{"compound": "Ga₂MgGeN₄", "space_group": "I-42m, No. 121", "method": "PBEsol", "wavenumber of the lowest-lying optical phonon at the Brillouin zone centre (negative if imaginary) [cm^-1]": 201.5, "average ε∞": 5.595, "static refractive index n(0) averaged over directions": 2.365}
{"compound": "SrCaCo4Al4N8", "space_group": "P1", "method": "SevenNet-0 (machine-learned potential)", "wavenumber of the lowest-lying optical phonon at the Brillouin zone centre (negative if imaginary) [cm^-1]": 49.33}
{"compound": "HfCoNiSi2", "space_group": "I-4m2", "method": "HSE12", "wavenumber of the lowest-lying optical phonon at the Brillouin zone centre (negative if imaginary) [cm^-1]": 137.7}
{"compound": "SnCdCu₂SSe₃", "space_group": "Cm, No. 8", "system": "+3% axial strain in the [010] direction", "method": "LDA", "wavenumber of the lowest-lying optical phonon at the Brillouin zone centre (negative if imaginary) [cm^-1]": 50.55}
{"compound": "monoclinic BaCO₃", "method": "PBEsol", "wavenumber of the lowest-lying optical phonon at the Brillouin zone centre (negative if imaginary) [cm^-1]": 62.96}
{"compound": "Al₂PAs", "space_group": "P3m1, No. 156", "method": "HISS", "wavenumber of the lowest-lying optical phonon at the Brillouin zone centre (negative if imaginary) [cm^-1]": 52.78}
{"compound": "ThLi₂K₂O₄", "space_group": "C2/m, No. 12", "method": "r2SCAN", "wavenumber of the lowest-lying optical phonon at the Brillouin zone centre (negative if imaginary) [cm^-1]": 86.40, "average ε∞": 3.018, "static refractive index n(0) averaged over directions": 1.737}
{"compound": "Sr2AgAuO4", "space_group": "C2/m", "method": "PBEsol", "wavenumber of the lowest-lying optical phonon at the Brillouin zone centre (negative if imaginary) [cm^-1]": 58.52}
{"compound": "Ba2Ca2SiGeS8", "space_group": "Pm", "method": "HSE06", "wavenumber of the lowest-lying optical phonon at the Brillouin zone centre (negative if imaginary) [cm^-1]": -66.17}
{"compound": "Pt₇Co", "space_group": "Fm-3m, No. 225", "method": "PBEsol", "wavenumber of the lowest-lying optical phonon at the Brillouin zone centre (negative if imaginary) [cm^-1]": 76.27}
{"compound": "PtV₂", "space_group": "Fmmm, No. 69", "system": "in the unit cell of V₂Ni", "method": "HISS", "wavenumber of the lowest-lying optical phonon at the Brillouin zone centre (negative if imaginary) [cm^-1]": 115.1}
{"compound": "CaBaS₂", "space_group": "R-3m, No. 166", "system": "-0.8% (0001) biaxial strain", "method": "HSE06", "wavenumber of the lowest-lying optical phonon at the Brillouin zone centre (negative if imaginary) [cm^-1]": 106.1}
{"compound": "AlGa₂LaSb₄", "space_group": "C2/m, No. 12", "method": "r2SCAN", "wavenumber of the lowest-lying optical phonon at the Brillouin zone centre (negative if imaginary) [cm^-1]": -89.74}
{"compound": "AlGa₄PAs₄", "space_group": "R3m, No. 160", "system": "-2.25% (0001) biaxial strain", "method": "r2SCAN", "wavenumber of the lowest-lying optical phonon at the Brillouin zone centre (negative if imaginary) [cm^-1]": 47.87}
{"compound": "TeBr₃", "space_group": "Cm, No. 8", "system": "pressurized to 0.5 GPa", "method": "HSE06+D3", "wavenumber of the lowest-lying optical phonon at the Brillouin zone centre (negative if imaginary) [cm^-1]": 26.73}
{"compound": "Ta₄Ti₄SiGe₃", "space_group": "Amm2, No. 38", "method": "r2SCAN", "wavenumber of the lowest-lying optical phonon at the Brillouin zone centre (negative if imaginary) [cm^-1]": -45.13}